{"formula": "trigonal ordered Rb1.5Na0.5RuO4", "sg": "No. 164", "xc": "r2SCAN meta-GGA", "distance to the next valence band of its spin [eV]": 0.00}
{"formula": "monoclinic Cs7Fe4S8 (cesium iron sulfide)", "sg": "No. 9", "xc": "r2SCAN+rVV10", "distance to the next valence band of its spin [eV]": 0.00, "distance to the valence top of the other spin [eV]": 0.19}